[rVV10] OI2 in No. 141: volume of the conventional unit cell = 641.5 Å³, number of atoms in the cell = 24
[DFT (r2SCAN)] zinc-blende ZnS in F-43m: volume of the conventional unit cell = 156.5 Å³, number of atoms in the cell = 8
[BEEF-vdW] SnTiZrS6 in No. 8: volume of the conventional unit cell (Z = 2) = 433.2 Å³
[r2SCAN+rVV10] Al2CoPd6 in No. 69 (remark: not the ground state): unit-cell volume (36 atoms) = 505.5 Å³
[DFT (r2SCAN)] Ba3Zn5In2O11 in F-43m: unit cell volume (Z = 8) = 2382 Å³, volume per atom = 14.18 Å³
[PET-OMAD-S (machine-learned potential)] Al2Mo in No. 123: volume of the unit cell (Z = 1) = 56.08 Å³, volume per atom = 18.69 Å³
[WC] ZnCdLi2P2 in No. 160: unit-cell volume (hexagonal axes, 18 atoms) = 308.4 Å³
[PBE+D3(BJ)] ordered AlSe0.5S0.5 in No. 156: unit cell volume = 183.0 Å³, number of atoms in the cell = 8
[PET-OMat-S (machine-learned potential)] O3-NaRhO2 in R-3m: volume of the conventional unit cell (hexagonal axes) = 133.5 Å³, number of atoms in the cell = 12, volume per atom = 11.12 Å³
[hybrid DFT (HSE06)] Sn3NiBa in No. 107: volume of the conventional unit cell (10 atoms) = 253.8 Å³
[DFT (r2SCAN)] AlGe in No. 63: unit-cell volume = 3142 Å³, number of formula units Z = 80
[hybrid DFT (HSE06)] GaInAg2Te4 in No. 121: cell volume V = 519.5 Å³, number of formula units Z = 2
[GFN1-xTB (tight binding)] GaP: unit cell volume = 180.3 Å³, number of formula units Z = 4, volume per atom = 22.54 Å³
[vdW-DF3-opt2] Ge7C in No. 8: cell volume (16 atoms) = 321.3 Å³
[r2SCAN+SOC] RhZrTi4 in No. 123: volume of the unit cell = 103.8 Å³, number of atoms in the cell = 6
[DFT-LDA] AgSnGaF6 in P3: unit cell volume (Z = 1) = 108.3 Å³
[hybrid DFT (HSE06)] In2Cu2ZrY in No. 187: volume of the conventional unit cell = 123.4 Å³, number of atoms in the cell = 6, volume per atom = 20.57 Å³
[DFT (r2SCAN)] Cu2La2GeSi in No. 187: unit cell volume = 130.7 Å³, number of formula units Z = 1, volume per atom = 21.79 Å³
[DFT (PBEsol)] PtEuGe3 in No. 107: volume of the unit cell = 196.0 Å³, number of formula units Z = 2
[rVV10] ScTe3 in No. 63: volume of the conventional unit cell = 470.2 Å³, number of atoms in the cell = 16
[DFT (PBEsol)] Ga3Y6In2Si in No. 107: unit cell volume (Z = 2) = 549.8 Å³
[LAK] palmierite-type Sr3P2O8: cell volume V (hexagonal axes, Z = 3) = 505.8 Å³
[rev-vdW-DF2] Th2N2Te in No. 139: conventional cell volume = 217.9 Å³, number of atoms in the cell = 10
[DFT (r2SCAN)] NiCaGe2Si in No. 107: conventional cell volume = 173.7 Å³, number of formula units Z = 2, volume per atom = 17.37 Å³